First-principles data

MgAg2In (Fm-3m) was studied in r2SCAN, where its volume of the unit cell (Z = 4) equals 300.1 Å³ and its volume per atom equals 18.76 Å³.